formula; space group; functional; result
Ir1 O4 Ru1; P-421m; LDA; "cell volume V (12 atoms) 122.2 Å³; volume per atom 10.18 Å³"
MnFeSi5; P4/nmm; r2SCAN; volume of the conventional unit cell (Z = 2) 183.8 Å³
cubic AlAs; -; PBE; "conventional cell volume 188.4 Å³; number of formula units Z 4"
ZrSn3O8; I-42m; PBE; "unit cell volume 284.9 Å³; number of atoms in the cell 24"
Al3 As2 Ga1 P2; Fmm2; GFN1-xTB (tight binding); "cell volume 697.6 Å³; number of formula units Z 4"
Pb3 Se2 Te3 Zn2; R3m; PBEsol; "conventional cell volume (hexagonal axes) 1016 Å³; number of atoms in the cell 30; volume per atom 33.88 Å³"
Ba1 Se5 Ti2; Cm; r2SCAN; unit-cell volume (64 atoms) 1611 Å³
RbScTe2; P63/mmc; LDA; conventional cell volume (8 atoms) 251.5 Å³
Cs3 In1 Sb2; Immm; r2SCAN+rVV10; "volume of the conventional unit cell 1240 Å³; number of formula units Z 4; volume per atom 51.65 Å³"
Al2 S1 Te1; C2/m; r2SCAN+D3(BJ); "volume of the conventional unit cell 425.7 Å³; number of formula units Z 4"
Bi2 Ga1 Zr3; Cmcm; r2SCAN; "unit cell volume 574.3 Å³; number of atoms in the cell 24; volume per atom 23.93 Å³"
Cd1 O6 Sb2; P-31m; r2SCAN; "volume of the unit cell (Z = 1) 115.6 Å³; volume per atom 12.85 Å³"
PtAg; Fd-3m; vdW-DF3-opt2; conventional cell volume (32 atoms) 511.5 Å³
Ca1 Cu1 Ge2 Zn1; I-4m2; MS-PBEl; "cell volume 181.9 Å³; number of atoms in the cell 10"
C2 Hf7 K1 N8 Ta1; Pm; r2SCAN; "unit cell volume (Z = 1) 263.0 Å³; volume per atom 13.84 Å³"
Bi1 Ga2 Sb5 Sn2 Zn2; C2; PET-OMat-S (machine-learned potential); "volume of the conventional unit cell 780.4 Å³; number of formula units Z 2; volume per atom 32.52 Å³"